DFT results

DFT-LDA predicts that In₂GaAl₃Sb₆ (No. 115) has a volume of the unit cell of 359.5 Å³ and a number of atoms in the cell of 12. PET-OMAD-S (machine-learned potential) predicts that InAl₂P₂As (No. 156) has a unit cell volume of 136.8 Å³ and a number of formula units Z of 1. r2SCAN meta-GGA predicts that LuOsPd (P1) has a unit cell volume (33 atoms) of 588.4 Å³. SevenNet-l3i5 (machine-learned potential) predicts that HfGeO4 (I41/a) has a conventional cell volume (Z = 4) of 253.7 Å³. r2SCAN meta-GGA predicts that ZrIrP (No. 189) has a conventional cell volume (Z = 3) of 139.2 Å³ and a volume per atom of 15.47 Å³. revPBE predicts that Cu₃CdTi₄O₁₂ (No. 204) has a unit-cell volume (40 atoms) of 422.0 Å³ and a volume per atom of 10.55 Å³. DFT-LDA gives InGaAl₄P₆ (No. 156) a unit cell volume of 248.1 Å³ and a number of formula units Z of 1. MACE-MPA-0 (machine-learned potential) gives PbCrF6 (R-3m) a volume of the conventional unit cell (hexagonal axes) of 329.2 Å³ and a number of atoms in the cell of 24. r2SCAN meta-GGA predicts that Hf₂OsAl₃ (No. 194) has a cell volume (12 atoms) of 200.0 Å³. WC predicts that TaNi₂ (No. 139) has a volume of the conventional unit cell (Z = 2) of 77.17 Å³ and a volume per atom of 12.86 Å³. r2SCAN meta-GGA predicts that SrMg₂GaSi (No. 107) has a cell volume of 231.7 Å³ and a number of atoms in the cell of 10. HSE06 hybrid DFT gives VTiTaC3 (C2) a cell volume of 119.2 Å³ and a number of formula units Z of 2.